Calculated properties

orthorhombic Cu₂MoB₄ (Immm, #71) | r²SCAN | conventional cell volume: 124.5 Å³ | number of atoms in the cell: 14
B1 magnesium sulphide | revPBE | conventional cell volume: 146.3 Å³ | number of atoms in the cell: 8 | volume per atom: 18.28 Å³
rhombohedral bismuth scandium oxide (BiScO₃) (R3c, #161) | LAK | unit cell volume (hexagonal axes, 30 atoms): 427.1 Å³
YP6 (Pm-3m) | PET-OMat-S (machine-learned potential) | unit cell volume: 184.3 Å³ | number of formula units Z: 1
orthorhombic V₂HfC₂ (Immm, #71) | MS-B86bl | cell volume V: 120.5 Å³ | number of formula units Z: 2 | volume per atom: 12.05 Å³
trigonal Ti₄S₂Se₅Te (P3m1, #156) | rVV10 | unit cell volume: 269.4 Å³ | number of atoms in the cell: 12
ZrTe (P-6m2) | GGA-PBEsol | unit-cell volume (2 atoms): 46.81 Å³ | volume per atom: 23.41 Å³
CdSiP2 (I-42d) | r²SCAN | conventional cell volume (Z = 4): 339.9 Å³